## BiIrO6W (Pna21)
a learned potential, harmonic, on a structure that the potential relaxed and DFT didn't results
first phononic band gap edge ratio from a machine-learned interatomic potential (upper/lower, 1 when there is no gap): 1.02
E_ZP (ML potential): 67.3 meV/atom
harmonic lattice entropy at 298 K from ML force field phonons: 188.1 J/(mol K)

## Be4FeMn (P-3m1)
PET-OMat, quasi-harmonic to first order, at constant pressure (on a structure that the potential relaxed and DFT didn't) results
C_p at 300 K (MLIP): 106.2 J/(mol K)